LiAlF4 (C2/c) was studied in HSE06, where its theoretical smallest valence-to-conduction band separation at the same k-point equals 9.91 eV.